Crystal	Space group	System	Method	Cleavage energy [J/m²]
HfTaSe2Te2	Cm	sheet, 1 layer	rVV10	0.45
Mg2VI6	P-31m, trigonal	2D form, 2 layers	PET-OMat-S+D3(BJ) (machine-learned potential)	0.24
HfSnS4	Pmc21, orthorhombic	2D form, 2 layers	r2SCAN+D3(BJ)	0.31
ScTeI	Pmmn, orthorhombic	2D form, 2 layers	HSE06+D3	0.17
Hf2Ti2SnS10	C2/m	sheet, 2 layers	rVV10	0.40
InSeF	C2/m	sheet, 2 layers	PET-MAD-S 1.6+D3(BJ) (machine-learned potential)	0.28
MnAsSe4	C2/m, monoclinic	2D form, 1 layer	DFT-LDA	0.26
ordered Zr0.25Ti0.75Te2	R-3m, rhombohedral	2D form, 1 layer	r2SCAN+D3(BJ)	0.36
Sb3AsSe6	P21/m, monoclinic	2D form, 1 layer	r2SCAN+D3(BJ)	0.45
HfZr2S6	P-31m, trigonal	2D form, 1 layer	PET-MAD-S 1.6+D3(BJ) (machine-learned potential)	0.35
MgV2O2F8	C2/m, monoclinic	2D form, 1 layer	MACE-MPA-0+D3(BJ) (machine-learned potential)	-0.11
CoFCl	P21/m	sheet, 1 layer	rVV10	0.24